Calculated properties

At the LDA level, NaAgC₂ in P4₂/mmc shows a min. optical phonon freq. at Γ (imag. as negative) of -94.45 1/cm.
According to HSE06, CoIrGe₂ in Pmn2₁ (ε_[010] = +1%, uniaxial) (remark: doubtful: it relaxed to a cell whose proportions differ from the given one's by over 8%) has a min. optical phonon freq. at Γ (imag. as negative) of 85.25 1/cm.
At the HSE06 level, Zr₂AuAg in Cmmm (cell parameters taken from Zr₂AuZn) shows a min. optical phonon freq. at Γ (imag. as negative) of 85.90 1/cm.
According to PET-OMat-S (machine-learned potential), In₂BN₂As in P3m1 has a min. optical phonon freq. at Γ (imag. as negative) of -258.2 1/cm.